First-principles data

According to HSE06, magnesite (magnesium carbonate) (No. 167) has a unit cell volume (hexagonal axes) of 280.2 Å³, a number of formula units Z of 6 and a volume per atom of 9.340 Å³.
At the HSE06+D3 level, Ba1 Bi2 O4 (No. 166) shows a unit cell volume (hexagonal axes, Z = 3) of 415.4 Å³.
At the r2SCAN level, Au6 Hf2 Ru1 (No. 12) shows a unit cell volume of 315.1 Å³ and a number of formula units Z of 2.
According to r2SCAN+rVV10, Ba1 H1 Sb1 (No. 44) has a unit cell volume of 354.6 Å³ and a number of formula units Z of 4.
At the r2SCAN+U+rVV10 level, Cr3 Fe2 O12 (No. 60) shows a unit cell volume of 965.6 Å³ and a number of atoms in the cell of 68.
At the PBEsol level, Ni4 Zn3 (No. 139) shows a unit cell volume (Z = 2) of 160.8 Å³ and a volume per atom of 11.48 Å³.
At the PET-OMat-S (machine-learned potential) level, Ir1 Mo3 (No. 10) shows a unit cell volume (4 atoms) of 61.85 Å³.
At the rigid-ion Morse (force field) level, Ba1 O6 Sr1 Zr2 (No. 25) (remark: doubtful: the cell's symmetry or starting geometry may have kept it from a lower structure) shows a unit cell volume of 145.8 Å³ and a number of atoms in the cell of 10.
At the PBE+D3 level, Ag (Im-3m) shows a unit cell volume of 34.11 Å³, a number of atoms in the cell of 2 and a volume per atom of 17.05 Å³.
At the optPBE-vdW level, CaSb2O6 (C2/m) shows a unit cell volume of 261.0 Å³ and a number of formula units Z of 2.
According to PET-OMAD-S (machine-learned potential), Ag1 Ba6 Mg5 (No. 65) has a unit cell volume of 909.7 Å³ and a number of formula units Z of 2.
According to SevenNet-0+D3(BJ) (machine-learned potential), Ba2AlNbO6 (barium aluminum niobate) (No. 225) has a unit cell volume (40 atoms) of 516.5 Å³ and a volume per atom of 12.91 Å³.
According to r2SCAN, Co3 Cr2 Mo1 Ta6 (No. 71) has a unit cell volume of 356.7 Å³ and a number of atoms in the cell of 24.
According to r2SCAN+rVV10, YC (yttrium monocarbide) (No. 12) has a unit cell volume (Z = 8) of 286.2 Å³ and a volume per atom of 17.89 Å³.
At the r2SCAN level, Ca2 Cu3 (No. 63) shows a unit cell volume of 421.4 Å³ and a number of formula units Z of 4.
According to HISS, Ni1 Si1 Y1 (No. 109) has a unit cell volume (Z = 4) of 214.6 Å³.
At the MACE-MPA-0 (machine-learned potential) level, Fe1 Hf2 Zn3 (No. 166) shows a unit cell volume (hexagonal axes, Z = 3) of 281.7 Å³ and a volume per atom of 15.65 Å³.
According to HSE06, Mg1 O2 V1 (No. 12) has a unit cell volume of 76.85 Å³ and a number of atoms in the cell of 8.
According to r2SCAN, Ge2 Pt1 Sc2 (No. 12) has a unit cell volume of 365.2 Å³ and a number of formula units Z of 4.
At the r2SCAN+rVV10 level, Bi3 Se4 (No. 166) shows a unit cell volume (hexagonal axes) of 610.7 Å³ and a number of formula units Z of 3.
At the r2SCAN level, CsZnI3 (C2/m) shows a unit cell volume (Z = 4) of 901.3 Å³.
According to r2SCAN, LaTaON2 (lanthanum tantalum oxynitride) (No. 69) has a unit cell volume (40 atoms) of 525.2 Å³.
According to SevenNet-0 (machine-learned potential), Al1 In1 O3 (No. 8) has a unit cell volume of 235.7 Å³ and a number of formula units Z of 4.
At the PBEsol level, FeNi5Au2N2 (I4/mmm) shows a unit cell volume of 217.9 Å³ and a number of atoms in the cell of 20.